At the DFT (r2SCAN) level, MgP (P-62m) shows a cell volume (12 atoms) of 223.5 Å³ and a volume per atom of 18.63 Å³.

According to DFT (r2SCAN), La2Co3Si3 (P4/nmm) has a unit cell volume of 285.1 Å³ and a number of atoms in the cell of 16.